Simulation summary

According to rVV10, CePO4 (P21/c) has a spin moment of cerium of 0.94 μ_B.